Computed values

We ran derived from AMSET without the carriers' screening of phonons (r²SCAN's bands fitted to HSE06's, with spin-orbit coupling), and from the phonons' Boltzmann equation (r²SCAN+rVV10) on tetragonal Rb2ZnSnTe4 (I-42m) and found that its maximum p-type thermoelectric figure of merit at 900 K (κ_L scaled from 300 K) is 1.181.